First-principles data

- Mn3GaN in Pm-3m, cubic: DFT-r2SCAN unit cell volume (5 atoms) 63.70 Å³, volume per atom 12.74 Å³
- ScAs3Te6 in R3m, rhombohedral: HSE06+D3(BJ) unit cell volume (hexagonal axes, 30 atoms) 790.0 Å³, volume per atom 26.33 Å³
- Cd2Zn5S7 in R3m: DFT-r2SCAN unit cell volume (hexagonal axes) 887.6 Å³, number of formula units Z 3
- Zn4SnSiO8 in F-43m, cubic: vdW-DF-cx unit cell volume 607.0 Å³, number of formula units Z 4, volume per atom 10.84 Å³